DFT results

Crystal  Symmetry  Functional  Result
Ga3AlP2As2  Cm  HSE  unit cell volume 346.4 Å³; number of formula units Z 2
MgAu2ZnIn  P3m1  PET-MAD-S 1.6 (machine-learned potential)  unit cell volume (Z = 1) 97.82 Å³
Pt3Pd7  C2/m  GGA-PBEsol  unit cell volume 293.1 Å³; number of formula units Z 2
LaPO4  I41/a  SevenNet-l3i5 (machine-learned potential)  unit cell volume 301.9 Å³; number of atoms in the cell 24; volume per atom 12.58 Å³
AlBNP  P-6m2  PBE+D3(BJ)  unit cell volume (4 atoms) 56.04 Å³
ScHfN  P-6m2  GGA-PBEsol  unit cell volume (6 atoms) 90.36 Å³; volume per atom 15.06 Å³
CsO3Cl  R3m  SevenNet-0 (machine-learned potential)  unit cell volume (hexagonal axes) 320.5 Å³; number of atoms in the cell 15
ordered Sn0.125Ge0.875  Pmm2  SevenNet-l3i5 (machine-learned potential)  unit cell volume (8 atoms) 200.3 Å³
SrPt3Ga2  P6/mmm  mBEEF  unit cell volume (Z = 1) 108.0 Å³
SrCaRuTaO6  F-43m  PET-OMat-S (machine-learned potential)  unit cell volume (Z = 4) 507.0 Å³
Sr3Cu2O5  Immm  r2SCAN+U  unit cell volume 279.8 Å³; number of atoms in the cell 20; volume per atom 13.99 Å³
Cs4Ca4La10Te15  P-3m1  r2SCAN+rVV10  unit cell volume 1293 Å³; number of formula units Z 1
ScSb3SeTe5  Cm  PBE+D3(BJ)  unit cell volume 583.1 Å³; number of atoms in the cell 20
PbO  Ibam  r2SCAN+rVV10  unit cell volume 309.4 Å³; number of atoms in the cell 16
Lu5Ge3  P63/mcm  HSE  unit cell volume 371.5 Å³; number of atoms in the cell 16
CsPbO6I  P312  PBE0+SOC  unit cell volume (Z = 1) 174.0 Å³